CrSbSe3 in Pnma was studied in r2SCAN+rVV10, where its d_NN(Cr–Se) equals 2.50 Å and its d_NN(Sb–Se) equals 2.66 Å.
NbTeS4 in P-1 was studied in r2SCAN+rVV10 (remark: without LO-TO splitting), where its highest Γ-point phonon frequency equals 544 cm^-1.
Within r2SCAN+rVV10, ThBi2 in P4/nmm is found to have a Bi–Bi nearest-neighbor distance of 3.20 Å and a d_NN(Th–Bi) of 3.29 Å.
Within r2SCAN, monoclinic AlPt2Ca2 in C2/c, #15 is found to have a 5d-projected electron count per Pt site in the occupied bands of 9.3, a platinum 5d band centre (filled states only, Fermi level at zero) of -3.46 eV, a 3p-projected electron count per Al site in the occupied bands of 2.6 and an aluminum 3p band centre (filled states only, Fermi level at zero) of -2.90 eV.
Within LDA, tetragonal Mn5WHf4 in P4/mmm, #123 is found to have a magnetic moment per atom of 0.00 μB/atom.
Ti8C3As2N3 in P-3m1 was studied in r2SCAN, where its volume-normalized absorption cross section of a small nanosphere in water (400–700 nm) equals 19 μm²/μm³ and its volume-normalized absorption cross section of a small nanosphere in water (700–1350 nm) equals 4.6 μm²/μm³.
Within PBEsol, WMo3N4 in Cmm2 is found to have an average DOS within approximately ±0.2 eV of the Fermi level of 0.537 states/eV per atom, a Hill-averaged shear modulus G_H of 180.6 GPa, an isotropic Young's modulus in the Voigt–Reuss–Hill (VRH) scheme of 468.4 GPa, a VRH Poisson's ratio of 0.296, a polycrystalline longitudinal sound velocity of 7.529 km s⁻¹ and a polycrystalline transverse sound velocity of 4.049 km s⁻¹.
Within r2SCAN, the point defect Sb(Se) (site 1 of 3) in monoclinic PdSe6Cl2 in P2_1/c, #14 (on 1 of 24 sublattice sites) is found to have a calculated largest spacing between adjacent energy levels near the Fermi level of 0.747 eV and a calculated gap between the highest occupied and lowest unoccupied levels of 0.747 eV.
Within r2SCAN, the point defect Re(Sb) (5-fold site) in orthorhombic antimony sulfide (on 1 of 16 sublattice sites) (remark: doubtful: it includes the strain energy of another functional's geometry) is found to have a substitution energy of 1.51 eV.
rhombohedral Ce3LaK4S8 in R-3m, #166 was studied in r2SCAN+rVV10, where its magnetic moment at the Ce site equals 0.99 μ_B.
orthorhombic TaMnN2 in Cmcm, #63 was studied in r2SCAN, where its G equals 139 GPa and its Young's modulus E equals 344 GPa.
Within HSE06+D3, triclinic C14H12N2Se4 in P-1, #2 (at 2 GPa) is found to have a volume per atom of 10.8 Å³/atom.
SrPd6Bi4 in P-6m2 was studied in r2SCAN, where its d_NN(Pd–Bi) equals 2.71 Å and its d_NN(Sr–Bi) equals 3.40 Å.
Within r2SCAN, monoclinic Pd3SrAs2 in C2/m, #12 is found to have a Sr 4d contribution to N(E_F) in states per eV per Sr atom of 0.31, a Pd 4d contribution to N(E_F) in states per eV per Pd atom of 0.40, an As 4s contribution to N(E_F) in states per eV per As atom of 0.035 and an As 4p contribution to N(E_F) in states per eV per As atom of 0.52.
Nd3MnGaS7 in P63 was studied in r2SCAN, where its maximum phonon frequency equals 392 cm^-1, its frequency of the highest longitudinal optical (LO) mode at the Γ point equals 392 cm^-1, its phonon band center equals 191 cm^-1, its Debye temperature from the mean lattice vibrational frequency equals 366 K, its largest gap in the phonon spectrum equals 42 cm^-1 and its ZPE equals 35.5 meV atom⁻¹.
the Pm-3m CsBr (110)/Pm-3m BaSnO3 (100) interface was studied in r2SCAN+rVV10, where its work of separation W_sep equals 0.685 J m⁻², its shortest nearest-neighbour distance across the interface equals 2.82 Å and its interface dipole potential equals -1.13 eV.
Within MACE-MPA-0 (machine-learned potential), VAu4 in I4/mmm (remark: without LO-TO splitting) is found to have a highest Γ-point phonon frequency of 206 cm^-1.
Within PBEsol, tetragonal NiYSiN in P4/nmm, #129 is found to have a C33 of 336.3 GPa, a C44 of 101.3 GPa, a VRH Poisson's ratio of 0.288, a polycrystalline longitudinal sound velocity of 6.768 km s⁻¹, a polycrystalline transverse sound velocity of 3.692 km s⁻¹ and a Θ_D (elastic) of 517.3 K.
The point defect B(C) in hexagonal silicon carbide in P6_3mc, #186 (at (0, 0, 0.17), Wyckoff 2a) was studied in r2SCAN with HSE06 band edges, where its N_unpaired (q = +1) equals 0.00, its N_unpaired (q = 0) equals 1 and its N_unpaired (q = -1) equals 0.00.
rhombohedral Zn3MgO4 in R-3m, #166 was studied in MACE-MPA-0+D3(BJ) (machine-learned potential), where its volume per atom equals 9.8 Å³/atom.
tetragonal Al5Ni2Hf in I4/mmm, #139 was studied in r2SCAN, where its r2SCAN work of adhesion to Mg(0001) equals 1.75 J m⁻², its r2SCAN interface energy with Mg(0001) equals 0.61 J m⁻² and its W_ad/W_coh with Mg(0001) (r2SCAN) equals 1.429.
Within r2SCAN, orthorhombic PtBaO2 in Cmcm, #63 (remark: has imaginary modes; without LO-TO splitting) is found to have a highest Γ-point phonon frequency of 555 cm^-1.
K4CuPu3O12 in I4/mmm was studied in r2SCAN+U, where its d_NN(Pu–O) equals 1.86 Å, its d_NN(Cu–O) equals 2.12 Å and its d_NN(K–O) equals 2.92 Å.
Within r2SCAN+U, orthorhombic magnesium chromate in Cmcm, #63 is found to have an E_form of -2.21 eV/atom. As measured, MgCrO4 (phase not stated) has a formation enthalpy of -318.3 kcal/mol.